When tin monophosphide (I4mm) is calculated with r2SCAN meta-GGA, the Fermi-surface rms of the electron group velocity is 1.39 ×10⁶ m/s, the logarithmic moment ω_ln of the Eliashberg function is 18 meV, the root-mean-square phonon energy ħω_2 weighted by electron–phonon coupling is 23 meV, the λ⟨ω²⟩ is 190 meV², the phonon energy ħω where cumulative λ(ω) reaches λ/2 is 24 meV and the highest phonon energy ħω_max is 36 meV.

When Zr4C2SbSe (P-6m2) is calculated with PBEsol + SOC, the Fermi-surface rms of the electron group velocity is 0.55 ×10⁶ m/s, the logarithmic moment ω_ln of the Eliashberg function is 18 meV, the root-mean-square phonon energy ħω_2 weighted by electron–phonon coupling is 29 meV, the λ⟨ω²⟩ is 310 meV², the phonon energy ħω where cumulative λ(ω) reaches λ/2 is 18 meV and the highest phonon energy ħω_max is 69 meV.